- (010)-oriented VSbO5 surface (Pnma): r2SCAN+U+rVV10 adsorption energy for NH3 bound to a cationic metal or metalloid centre -1.77 eV